{"formula": "BaPt2Sn2", "sg": "C2/m", "xc": "r2SCAN meta-GGA", "nearest neighbours (Pt–Sn) [Å]": 2.68, "nearest neighbours (Ba–Pt) [Å]": 3.39}
{"formula": "Ni2AgF6", "sg": "#136", "xc": "r2SCAN+U", "nearest neighbours (Ni–F) [Å]": 1.97, "nearest neighbours (Ag–F) [Å]": 2.10}
{"formula": "AuCuRhMg", "sg": "#47", "xc": "r2SCAN meta-GGA", "nearest neighbours (Cu–Au) [Å]": 2.68, "nearest neighbours (Mg–Rh) [Å]": 2.68}
{"formula": "LiRbTeO4", "sg": "#82", "xc": "r2SCAN meta-GGA", "nearest neighbours (Te–O) [Å]": 1.82, "nearest neighbours (Li–O) [Å]": 1.94, "nearest neighbours (Rb–O) [Å]": 2.92}
{"formula": "rock-salt MgO", "xc": "r2SCAN meta-GGA", "nearest neighbours (Mg–O) [Å]": 2.10}
{"formula": "Gd2Te4O11", "sg": "#15", "xc": "r2SCAN meta-GGA", "nearest neighbours (Te–O) [Å]": 1.84, "nearest neighbours (Gd–O) [Å]": 2.30}
{"formula": "Ga5Ni2La", "sg": "#71", "xc": "r2SCAN meta-GGA", "nearest neighbours (Ni–Ga) [Å]": 2.27, "nearest neighbours (La–Ni) [Å]": 3.27}
{"formula": "Sm3NS3", "sg": "#62", "xc": "r2SCAN meta-GGA", "nearest neighbours (Sm–N) [Å]": 2.23, "nearest neighbours (Sm–S) [Å]": 2.78}
{"formula": "NpAgCsS3", "sg": "#63", "xc": "r2SCAN+rVV10", "nearest neighbours (Ag–S) [Å]": 2.47, "nearest neighbours (Np–S) [Å]": 2.74, "nearest neighbours (Cs–S) [Å]": 3.49}
{"formula": "Cu6Zn5Ga", "sg": "Cmmm", "xc": "r2SCAN meta-GGA", "nearest neighbours (Cu–Zn) [Å]": 2.52, "nearest neighbours (Cu–Ga) [Å]": 2.53}
{"formula": "LiBaPd2Ge2", "sg": "P-3m1", "xc": "r2SCAN meta-GGA", "nearest neighbours (Pd–Ge) [Å]": 2.47, "nearest neighbours (Li–Pd) [Å]": 2.68, "nearest neighbours (Ba–Ge) [Å]": 3.41}
{"formula": "Al3Zn2Ag", "sg": "#36", "xc": "r2SCAN meta-GGA", "nearest neighbours (Zn–Al) [Å]": 2.54, "nearest neighbours (Ag–Zn) [Å]": 2.64}
{"formula": "PtPd2Ca5", "sg": "#140", "xc": "r2SCAN meta-GGA", "nearest neighbours (Pd–Pd) [Å]": 2.68, "nearest neighbours (Ca–Pd) [Å]": 2.98, "nearest neighbours (Ca–Pt) [Å]": 3.17}
{"formula": "Bi2AuPd6", "sg": "#12", "xc": "r2SCAN meta-GGA", "nearest neighbours (Pd–Pd) [Å]": 2.74, "nearest neighbours (Pd–Bi) [Å]": 2.75, "nearest neighbours (Pd–Au) [Å]": 2.81}
{"formula": "CuNiLaP2", "sg": "#119", "xc": "r2SCAN meta-GGA", "nearest neighbours (Cu–P) [Å]": 2.29, "nearest neighbours (Ni–P) [Å]": 2.29, "nearest neighbours (La–P) [Å]": 3.14}
{"formula": "Cu2TaF8", "sg": "P-3m1", "xc": "r2SCAN+U", "nearest neighbours (Ta–F) [Å]": 1.90, "nearest neighbours (Cu–F) [Å]": 1.99}
{"formula": "Al2Nb4C", "sg": "#227", "xc": "r2SCAN meta-GGA", "nearest neighbours (Nb–C) [Å]": 2.27, "nearest neighbours (Nb–Al) [Å]": 2.65}
{"formula": "AuSc5Sb2", "sg": "#55", "xc": "r2SCAN meta-GGA", "nearest neighbours (Sc–Au) [Å]": 2.71, "nearest neighbours (Sc–Sb) [Å]": 2.98}
{"formula": "ZrNp3K4S8", "sg": "#166", "xc": "r2SCAN+rVV10", "nearest neighbours (Zr–S) [Å]": 2.66, "nearest neighbours (Np–S) [Å]": 2.79, "nearest neighbours (K–S) [Å]": 3.13}
{"formula": "Al3AgCa3Si2", "sg": "#189", "xc": "r2SCAN meta-GGA", "nearest neighbours (Al–Si) [Å]": 2.68, "nearest neighbours (Ag–Al) [Å]": 2.79, "nearest neighbours (Ca–Ag) [Å]": 2.97}
{"formula": "MgPuBr6", "sg": "P-31m", "xc": "r2SCAN+rVV10", "nearest neighbours (Mg–Br) [Å]": 2.68, "nearest neighbours (Pu–Br) [Å]": 2.76}
{"formula": "Rh5FrS8", "sg": "#12", "xc": "r2SCAN meta-GGA", "nearest neighbours (Rh–S) [Å]": 2.31, "nearest neighbours (Fr–S) [Å]": 3.46}
{"formula": "Pd7GeAs2", "sg": "#139", "xc": "r2SCAN meta-GGA", "nearest neighbours (Pd–As) [Å]": 2.50, "nearest neighbours (Pd–Ge) [Å]": 2.78, "nearest neighbours (Pd–Pd) [Å]": 2.78}
{"formula": "Ir4Ca2Ge3Si", "sg": "#115", "xc": "r2SCAN meta-GGA", "nearest neighbours (Ir–Ge) [Å]": 2.44, "nearest neighbours (Ir–Si) [Å]": 2.44, "nearest neighbours (Ca–Ge) [Å]": 3.19}
{"formula": "C7H16ClN3SSn", "sg": "#2", "xc": "r2SCAN+rVV10", "nearest neighbours (N–H) [Å]": 1.01, "nearest neighbours (H–C) [Å]": 1.09, "nearest neighbours (N–C) [Å]": 1.29, "nearest neighbours (C–S) [Å]": 1.77, "nearest neighbours (Sn–C) [Å]": 2.13, "nearest neighbours (Sn–Cl) [Å]": 2.56}
{"formula": "TaNiPt2", "sg": "I4/mmm", "xc": "r2SCAN meta-GGA", "nearest neighbours (Pt–Pt) [Å]": 2.72, "nearest neighbours (Ta–Ni) [Å]": 2.72}
{"formula": "Al2MgSc", "sg": "#63", "xc": "r2SCAN meta-GGA", "nearest neighbours (Mg–Al) [Å]": 2.90, "nearest neighbours (Sc–Al) [Å]": 2.93}
{"formula": "MnGa2TeO8", "sg": "Cmmm", "xc": "r2SCAN+U", "nearest neighbours (Mn–O) [Å]": 1.87, "nearest neighbours (Ga–O) [Å]": 1.90, "nearest neighbours (Te–O) [Å]": 1.92}
{"formula": "YbCsGeS3", "sg": "#63", "xc": "r2SCAN+rVV10", "nearest neighbours (Ge–S) [Å]": 2.30, "nearest neighbours (Yb–S) [Å]": 2.72, "nearest neighbours (Cs–S) [Å]": 3.58}
{"formula": "L10 PtCr", "xc": "r2SCAN meta-GGA", "nearest neighbours (Cr–Pt) [Å]": 2.72}
{"formula": "Fe8Nb3Hf", "sg": "#156", "xc": "r2SCAN meta-GGA", "nearest neighbours (Fe–Fe) [Å]": 2.43, "nearest neighbours (Nb–Fe) [Å]": 2.79, "nearest neighbours (Hf–Fe) [Å]": 2.87}
{"formula": "VBaSbO6", "sg": "#163", "xc": "r2SCAN meta-GGA", "nearest neighbours (V–O) [Å]": 1.88, "nearest neighbours (Sb–O) [Å]": 1.98, "nearest neighbours (Ba–O) [Å]": 2.71}